DFT results

We ran SCAN on SrMgAu2Ge2 (space group P-3m1) and found that its cell volume V (6 atoms) is 123.5 Å³.